Simulation summary

Crystal & Space group & Case & Theory & Remark & Result \\
\hline
ZnHfN2 & I41/amd & - & PBEsol & - & bulk modulus 195 GPa \\
Mg3Nb6O11 & P-3m1 & Ba substituting for Mg (6-fold site), 1 in 6 & HSE06 & - & calculated widest gap near the Fermi level 1.527 eV; calculated gap between filled and empty levels 1.527 eV \\
Ir3Si & I4/mcm & - & PBEsol & - & net moment 0.00 μB/atom \\
WCuAl2 & P4/mmm & - & PBEsol & - & volume 13.9 Å³/atom \\
ordered ZnTe0.5S0.5 & Cm & - & r2SCAN shifted to the HSE06 gap & - & refractive index at 589 nm (at 6° from c) 2.74; refractive index at 589 nm (nearly perpendicular to the bc plane) 2.75; refractive index at 589 nm (along b) 2.79 \\
Li3H2F & Immm & - & AK13 & - & hole mass (harmonic mean over directions) 1.622 m_e \\
VNi9Ga2 & P4/mmm & - & r2SCAN & - & field gradient Vzz (V) 1.08 ×10²¹ V/m²; field gradient's asymmetry (V) 0.00; quadrupole coupling size (V) 1.36 MHz; highest NQR line (V) 0.292 MHz; field gradient Vzz (Ga) 0.30 ×10²¹ V/m²; field gradient's asymmetry (Ga) 0.00 \\
BaAg2Si2 & I4/mmm & - & r2SCAN & without LO-TO splitting & top optical phonon 353 cm-1 \\
Pb2Cu(PO4)2 & C2/m & - & r2SCAN+U & - & energy above hull 5 meV/atom; density 5.79 g/cm³; formation energy with spin-orbit coupling -1.974 eV/atom \\
TlRbLa2O4 & P-6m2 & at the lattice parameters of CsRbLa2O4 & DSH & - & calculated smallest direct gap 3.625 eV \\
rhombohedral PdCoO2(0001)/cubic zirconia(111) stack & - & - & r2SCAN+rVV10 & - & shortest distance across 2.02 Å; interface dipole 0.01 eV \\
LiScPaS4 & Imma & - & HSE06 & - & calculated least direct gap 1.39 eV \\
WCo2Ni & P4/mmm & at the lattice parameters of TiCo2Ni & LDA & - & net moment 0.00 μB/atom \\
Cd5ZnS4Se2 & Cm & V_Cd^{0} center (site 4 of 5), supercell size: 24 atoms & r2SCAN+D4 & doubtful: the moment doesn't fit the electron count, so bands are partly filled on this k-mesh & net spin moment of the cell 1.344 μB; largest spin moment on one atom 0.254 μB \\
monolayer zirconium trisulfide on a titanium diselenide electrode & - & - & r2SCAN+rVV10 with HSE06 band edges & this method failed a lab check: a barrier's change between two contacts, against spectra & electron barrier 0.789 eV; hole barrier 1.24 eV \\
U2N2S & P-3m1 & - & r2SCAN & - & energy of formation -1.89 eV/atom \\
In4PBiSb2 & Amm2 & - & PBEsol & without LO-TO splitting & top optical phonon 271 cm-1 \\
β-LaSc3(BO3)4 & R32 & at 300 K & r2SCAN & - & median free path (heat carriers) 5.3 nm; median speed (heat carriers) 2.7 km/s; median lifetime (heat carriers) 2.0 ps \\
InClF2 & P42/mnm & - & r2SCAN & - & electron mass (in the ab plane) 0.48 m_e; electron mass (along c) 0.41 m_e \\
YNiP2 & P4/nmm & - & r2SCAN & - & energy of formation -1.07 eV/atom \\
SrTiSiO5 & C2/c & V_O center, 8f (0.19, 0.43, 0.9), growth conditions giving the lowest defect formation energy & r2SCAN with HSE06 band edges & further charges may be stable & formation energy with Fermi level in mid gap -2.40 eV \\
Co2Rh3Pt3 & Pmmm & - & r2SCAN & - & states at Fermi level with spin-orbit coupling 0.81 per eV per atom; cohesive energy with spin-orbit coupling 5.14 eV/atom \\
Mg2NiRuAs2 & Ibam & - & r2SCAN & - & states at the Fermi level per eV per atom of its element (Ni 3d) 0.66; states at the Fermi level per eV per atom of its element (Ru 4d) 1.04; states at the Fermi level per eV per atom of its element (As 4s) 0.030; states at the Fermi level per eV per atom of its element (As 4p) 0.43 \\
SnP2O7 (tin(IV) pyrophosphate) & P-1 & - & r2SCAN+rVV10 & - & energy of formation -2.28 eV/atom \\
rhombohedral KPrO2(0001) contacted by tetragonal tin(100) & - & - & r2SCAN+rVV10 with HSE06 band edges & this method failed a lab check: a barrier's change between two metals on one substrate; 4f levels left out & electron barrier 4.29 eV; hole barrier 0.738 eV \\
zirconium nitride iodide/zirconium nitride bromide vdW heterojunction & - & - & r2SCAN+rVV10 & - & binding energy 14.2 meV/Å²; spacing 3.65 Å; interface dipole 0.0185 eV \\
(110)-oriented Rb3BiSe3 surface & P213 & Se-terminated, with Rb beneath, from the bulk band edges & HSE06 & - & surface electron affinity 2.43 eV \\
CsKPb2Cl6 & R3 & - & r2SCAN+rVV10 & - & distance to the next valence band 1.50 eV \\
Hf2Se (dihafnium selenide) & P63/mmc & - & PBEsol & - & energy of formation -0.86 eV/atom \\
La4Zn3Ge & P4/mmm & - & r2SCAN & - & electrons per atom (filled shells, La 5d) 2.5; band centre from the Fermi level (filled shells, La 5d) -1.69 eV; electrons per atom (filled shells, La 4f) 0.2; band centre from the Fermi level (filled shells, La 4f) -0.99 eV; electrons per atom (filled shells, Zn 3d) 9.9; band centre from the Fermi level (filled shells, Zn 3d) -7.18 eV \\
Er2Mn2O7 & Fd-3m & - & r2SCAN+U & - & rms displacement along one axis at 298 K (Er) 0.073 Å; rms displacement along one axis at 298 K (Mn) 0.050 Å; rms displacement along one axis at 298 K (O) 0.067 Å \\
Ag5Zn2Al5 & C2/m & - & r2SCAN & - & interband ε2 (0.5 eV) 149; interband ε2 (0.75 eV) 108; interband ε2 (1 eV) 69; interband ε2 (1.25 eV) 55; interband ε2 (1.5 eV) 40; interband ε2 (2 eV) 25 \\